Computed values

| Formula | Symmetry | Theory | Result |
|---|---|---|---|
| In4SbBi3 | P-43m | HISS | unit cell volume 293.7 Å³; number of atoms in the cell 8; volume per atom 36.71 Å³ |
| Sc2ZrTe4 | Cmmm | r²SCAN | unit cell volume (Z = 2) 394.7 Å³ |
| Hf2TcB2 | P4/mbm | r²SCAN | unit cell volume (10 atoms) 129.3 Å³ |
| LaNiSnH2 | P63/mmc | PBE | unit cell volume (Z = 2) 149.3 Å³; volume per atom 14.93 Å³ |
| Hf2Ir2Zn | P4/mbm | PET-OMat-S (machine-learned potential) | unit cell volume (10 atoms) 183.4 Å³ |
| HfSi3O8 | C2/m | PBEsol | unit cell volume (Z = 2) 213.6 Å³ |
| ordered In2Se2.5S0.5 | Imm2 | r²SCAN | unit cell volume 2123 Å³; number of atoms in the cell 80; volume per atom 26.54 Å³ |
| CdZnSi2As4 | I-4 | r2SCAN+rVV10 | unit cell volume 358.7 Å³; number of formula units Z 2 |